First-principles data

CeCuOTe (space group P21/m) by r²SCAN shifted to the HSE06 gap => calculated absorption onset energy minus bandgap 0.21 eV, direct absorption edge (α = 10 μm⁻¹) 3.24 eV, direct optical absorption coefficient α at λ = 589 nm 0.00 per μm, ideal solar cell efficiency for a 0.5 μm thick absorber with direct absorption only 15.7 %
Mg9Ag11In4 (space group Cmmm) by DFT-r2SCAN => average Bader volume per Mg atom 6.6 Å3, average Bader volume per Ag atom 27.2 Å3, average Bader volume per In atom 24.6 Å3
Cu2V6O15 (space group P-1) by DFT-r2SCAN => local magnetic moment on Cu -0.02 μB
NaTlSnF6 (space group P312) by DFT-r2SCAN => energy above hull (E_hull) 23 meV atom⁻¹, E_coh 3.98 eV per atom, mass per unit volume 4.59 g cm⁻³, SOC-corrected formation energy -2.653 eV per atom
KGdW2O8 (space group C2/c), temperature: 300 K by DFT-r2SCAN => median velocity of phonons carrying heat along the worst-conducting direction 1.6 km/s, median relaxation time of heat-carrying phonons along the lowest-κ direction 4.3 ps
Ti5NbAl6 (space group Immm) by DFT-r2SCAN => μ_0M_s 0.005 T, spin polarisation at the Fermi level -21 %
PdAu3Zn4 (space group Pmma) by DFT-r2SCAN => ħω_p (intraband, unscreened) 8.20 eV, lowest unscreened intraband plasma energy over electric-field directions 8.06 eV, plasmonic FOM (−Re ε/Im ε) at 633 nm 4.2, fraction of incident sunlight absorbed by an opaque specimen 18 %, visible transmittance T_vis at a film thickness of 10 nm 53 %, width of the hyperbolic region 0.00 eV
CoNi3Rh2 (space group C2/m) by DFT-r2SCAN => Vzz at the Co nucleus 4.61 ×10²¹ V/m², EFG asymmetry parameter η at the Co site 0.40, unsigned quadrupole coupling constant (QCC) of Co 46.8 MHz, highest Co NQR frequency 9.86 MHz, Vzz at the Rh nucleus 0.90 ×10²¹ V/m², EFG asymmetry parameter η at the Rh site 0.43
BaMgPd2O6 (space group P-31m) by DFT-r2SCAN => calculated band gap Eg 2.2 eV
Rb2NbCl6 (space group Fm-3m) by DFT-HSE06 => density of states within about 0.2 eV of the Fermi energy 1.092 states/eV per atom
PtAg3 (space group Pm-3m) by AM05 => density of states within about 0.4 eV of the Fermi energy 0.323 states/eV per atom
YSc2Ga4 (space group I4/mmm) by DFT-r2SCAN => product of resistivity and electron mean free path along the least favourable axis 13.5 ×10⁻¹⁶ Ω m²
LaGaAl2 (space group Ama2) by DFT-r2SCAN => product of resistivity and electron mean free path along the least favourable axis 38.1 ×10⁻¹⁶ Ω m²
(0001) Pd2Sn3 surface (space group P63/mmc), 6.5 Å thick film by HISS (remark: doubtful) => work function 3.9 eV
Sc2SiS (space group I41/amd), spin-orbit: if heavy by phonons alone in r²SCAN, at 300 K => ρph(300 K) 23.29 μΩ-cm, electron λ_mfp (300 K, r2SCAN, any SOC correction applied) 18.3 nm
Y3AgGa3Ge2 (space group P-62m) by DFT-r2SCAN => compression modulus 82 GPa
Pd7Cd (space group Fm-3m), +2.4% uniaxial strain along [110], other dimensions held by DFT-r2SCAN => frequency of the lowest Γ-point optical mode (negative values denote imaginary frequencies) 80.93 1/cm
double perovskite Cs2NaInBr6 by WC => calculated band gap Eg 1.9 eV
CaMg5P4 (space group P-3m1) by DFT-PBEsol => frequency of the lowest Γ-point optical mode (negative values denote imaginary frequencies) 90.35 1/cm, average ε∞ 8.753, n∞ (orientational average) 2.959, optical birefringence (extraordinary minus ordinary) 0.114
SiS (space group Cmc21) by r²SCAN+rVV10 => volume per atom 22 Å³ per atom
(0001) In2HfF6 surface (space group P-3m1), top layer In, then 3 F, from the bulk band edges by r²SCAN+rVV10 => valence band maximum below the vacuum level 4.2 eV
Sr2Pd4GeSb3 (space group P-4m2) by DFT-r2SCAN => ħω_p (intraband, unscreened) 4.53 eV, lowest unscreened intraband plasma energy over electric-field directions 3.41 eV, energy of the lowest-lying plasmon 13.00 eV, plasmonic FOM (−Re ε/Im ε) at 633 nm 0.93, fraction of incident sunlight absorbed by an opaque specimen 38 %, visible transmittance T_vis at a film thickness of 10 nm 53 %
TlCuUTe3 (space group Cmcm) by r²SCAN+rVV10 => average Bader volume per Tl atom 30.6 Å3, average Bader volume per Cu atom 16.0 Å3, average Bader volume per U atom 22.2 Å3, average Bader volume per Te atom 38.5 Å3
RhPd2 (space group I4/mmm) by DFT-r2SCAN (remark: metallic, and in good metals electrons carry most of the heat) => bulk/shear modulus ratio 2.24, longitudinal speed of sound 5.18 km/s, shear sound velocity 2.74 km/s, Debye velocity 3.06 km/s, Debye temperature TD 372 K, minimum phonon thermal conductivity 0.99 W/mK